compound & symmetry & method & result \\
\hline
Hf2TiVMo2 & P2221 & PBE & cell volume 212.6 Å³; number of atoms in the cell 12; volume per atom 17.72 Å³ \\
Sn3Cu2Ag10Sb & Pm & MACE-MPA-0 (machine-learned potential) & unit cell volume (Z = 1) 300.3 Å³ \\
Mn10ErSr & Pmmm & PBE & volume of the unit cell 187.1 Å³; number of formula units Z 1; volume per atom 15.59 Å³ \\
GaAgHf & P-6m2 & r²SCAN & volume of the unit cell (3 atoms) 53.47 Å³ \\